- thortveitite (Sc2Si2O7) (C2/m): DFT-HSE06 theoretical bandgap energy 6.4 eV
- MgCaSrAsP (Cmc21, #36), evaluated at temperature T = 600 K: r2SCAN+rVV10 lattice thermal conductivity along the a axis 1.7 W m⁻¹ K⁻¹, κL along b 1.2 W m⁻¹ K⁻¹, lattice thermal conductivity along the c axis 1.4 W m⁻¹ K⁻¹
- Cs4PoSe (P4/mmm, #123): r2SCAN+rVV10 shifted to the HSE06 gap theoretical absorption onset relative to the band gap 0.53 eV, direct absorption onset at α = 10 μm⁻¹ 3.24 eV, direct contribution to the absorption coefficient at 589 nm 0.00 per μm, theoretical maximum power conversion efficiency of a 0.5 μm thick solar cell from direct absorption 7.3 %
- YPdSi2 (Cmcm): DFT-r2SCAN enthalpy of formation -0.9 eV per atom
- Cu2Mg2Ca3As4 (P-3m1, #164): SevenNet-l3i5 (machine-learned potential) enthalpy of formation -0.9 eV per atom
- BaZn2As2O8 (P21/c, #14), potassium substitutional on barium: r2SCAN with HSE06 band edges (-/0) acceptor level above the valence band 1.49 eV, (-/0) acceptor level below the conduction band 3.71 eV
- NbNi2Zn (Fm-3m): DFT-r2SCAN C11 235 GPa, C12 177 GPa, C44 77.6 GPa
- RuMo2Te4 (P1, #1): DFT-r2SCAN lattice constant a 7.120 Å, b lattice parameter 7.164 Å, lattice parameter c 7.181 Å
- CaP3 (P-1): DFT-r2SCAN Bader partial charge averaged over Ca sites 1.45 e, Bader partial charge averaged over P sites -0.48 e
- SnRh2Mg4Si (P-6m2, #187): DFT-r2SCAN Vzz(Sn) 28.8 ×10²¹ V/m², EFG asymmetry (Sn) 0.00, Vzz(Si) 5.88 ×10²¹ V/m², EFG asymmetry (Si) 0.00
- ZnCrY2As2O2 (P-4m2, #115): DFT-r2SCAN spontaneous magnetization 0.34 T, spin polarization at the Fermi level 100 %
- ZnMg3CsPAs2 (Pmm2, #25): PET-OMat-S+D3(BJ) (machine-learned potential) lowest Γ-point phonon frequency excluding acoustic modes (imaginary reported as negative) 35.90 cm^-1
- Al2InSc2N5 (C2/m, #12), -1% (001) biaxial strain: DFT-PBEsol theoretical direct band gap 2.003 eV
- TiTl2NaBr6 (P-1, #2): r2SCAN+U+rVV10 enthalpy of formation -1.3 eV per atom
- RbTa8B2Te8 (Cm): DFT-r2SCAN mass density 8.07 g/cm3, ΔE vs. competing phases -23 meV per atom, cohesive energy per atom 5.61 eV per atom, N(EF) 0.43 per eV per atom
- Sr3ScP3 (P21/c), interstitial Sc: DFT-HSE06 (remark: further charges may be stable) (2+/3+) triple donor level above the valence band 1.34 eV, (2+/3+) triple donor level below the conduction band 1.01 eV, (+/2+) double donor level above the valence band 1.92 eV
- Hf3GeSi (P4/mbm, #127), random alloy: DFT-r2SCAN average nearest-neighbor distance d(Hf–Ge) 2.79 Å, average nearest-neighbor distance d(Hf–Si) 2.78 Å, average Ge–Ge nearest-neighbor distance 2.59 Å, average nearest-neighbor distance d(Ge–Si) 2.54 Å, average Si–Si nearest-neighbor distance 2.48 Å
- PdLiCl4 (P21/c, #14): r2SCAN+rVV10 hole DOS mass mdh 12 mₑ, effective density of states at the valence band edge at 300 K 1.1e+21 cm⁻³, separation of the two highest valence bands in the VBM spin channel 0.00 eV
- AgBa2Sb (Fm-3m, #225), tin substitutional on antimony, under the most favorable growth conditions for the defect: r2SCAN+rVV10 with HSE06 band edges E_f(q = 0, EF = E_VBM) 0.42 eV, E_f(q = -1, EF = E_VBM) 0.42 eV
- C12H8O3S (P-1, #2): r2SCAN+rVV10 C45 0.1 GPa, C46 -0.7 GPa, C56 -0.1 GPa
- BaS6 (Pbca): r2SCAN+rVV10 shifted to the HSE06 gap refractive index na at 589 nm 2.71, refractive index at 589 nm for light polarized along b 2.74, refractive index along the c axis at 589 nm 4.03
- CdKRb3Cl6 (R-3c, #167): r2SCAN+rVV10 shifted to the HSE06 gap zero-frequency electronic refractive index 1.63, high-frequency relative permittivity 2.67, 589 nm refractive index 1.65, optical anisotropy Δn in the long-wavelength limit 0.005, birefringence at 589 nm 0.005, Abbe number 45
- GeSiO4 (Cmmm, #65), +3% [001]/[100] shear strain: DFT-r2SCAN lowest Γ-point phonon frequency excluding acoustic modes (imaginary reported as negative) 194.8 cm^-1, κl,avg (300 K) 53.84 W m⁻¹ K⁻¹, lattice thermal conductivity (κxx + κyy + κzz)/3 at 300 K with one isotope per element 56.50 W m⁻¹ K⁻¹
- Be5Cu5Pd2 (P4/nmm, #129): DFT-PBEsol mass density 7.70 g/cm3, ΔE vs. competing phases 19 meV per atom, N(EF) 0.31 per eV per atom